Crystal; Symmetry; Theory; Result
calcite-type InBO3; R-3c; GGA-PBEsol; "cell volume V (hexagonal axes) 315.5 Å³; number of atoms in the cell 30"
FeTi; Pm-3m; GGA-PBEsol; "unit cell volume 24.71 Å³; number of atoms in the cell 2"
SrMgTi2N4; P4mm; GGA-PBEsol; unit cell volume (Z = 1) 106.1 Å³
Zr2TiVSi8; P2; MACE-MPA-0 (machine-learned potential); conventional cell volume (12 atoms) 178.7 Å³
LiFe2Ni3O8; R3m; PBE+U; "unit cell volume (hexagonal axes, 42 atoms) 433.9 Å³; volume per atom 10.33 Å³"
NaBaPO4; P3m1; r²SCAN; "cell volume 197.5 Å³; number of formula units Z 2"
SrSi4O9; P-6c2; r²SCAN; "conventional cell volume 333.3 Å³; number of formula units Z 2"
TiGeTe4; P2/m; r²SCAN+rVV10; "volume of the unit cell 169.9 Å³; number of formula units Z 1"
Ir4Al; I4/m; r²SCAN; "unit cell volume 140.9 Å³; number of formula units Z 2"
SnSi3C2Ge2; P3m1; GFN1-xTB (tight binding); "unit cell volume 127.1 Å³; number of atoms in the cell 8"
AuAgCd2; Fm-3m; MACE-MPA-0 (machine-learned potential); "cell volume 309.3 Å³; number of formula units Z 4"
Ag2SnTe3; Cmc21; GGA-PBEsol; conventional cell volume (Z = 4) 778.3 Å³